Computed values

| Compound | Space group | Method | Magnetic moment [μB per formula unit] |
|---|---|---|---|
| Ag2MnInO4 | C2/m | HISS | 0.00 |
| RhSn | Pnma, orthorhombic | r²SCAN | 0.00 |
| Ta7Nb12N20 | P-6m2, hexagonal | r²SCAN | 0.00 |
| Ru8Al4Ge3Si6 | C2/c, monoclinic | r²SCAN | 0.00 |